First-principles data

DFT (r2SCAN) predicts that Cu2ZnSiSe4 in I-4 has a modulus of rigidity (Hill average) of 31.83 GPa, an E_Hill of 83.12 GPa, a single-crystal elastic constant C11 of 98.51 GPa, a single-crystal elastic constant C12 of 56.00 GPa and a single-crystal elastic constant C13 of 58.81 GPa.